Calculated properties

We ran WC on Si₂CSn [Fmm2, no. 42] and found that its unit cell volume is 296.5 Å³ and its number of formula units Z is 4.